Computed values

The 121Sb nuclear gamma resonance (NGR) spectrum of monoclinic Ba2PtSb2 (space group C2/m) was studied in r2SCAN+rVV10, where its mean IS (vs. InSb) equals 0.80 mm/s.
Within r2SCAN, the 121Sb nuclear gamma resonance (NGR) spectrum of hexagonal Mn4Sb3Te (space group P-6m2) is found to have a mean IS (vs. InSb) of -0.14 mm/s.
Within r2SCAN+rVV10, the 121Sb nuclear gamma resonance (NGR) spectrum of monoclinic Sb2SeTeY4 (space group P2/m) is found to have a mean IS (vs. InSb) of 1.70 mm/s.
Within r2SCAN, the 121Sb nuclear gamma resonance (NGR) spectrum of tetragonal AsNi4Sb3Sr2 (space group P-4m2) is found to have a mean IS (vs. InSb) of 1.34 mm/s.
Within r2SCAN+rVV10, the 121Sb nuclear gamma resonance (NGR) spectrum of orthorhombic BaSbTe3 (space group P2_12_12_1) is found to have a mean IS (vs. InSb) of -5.63 mm/s.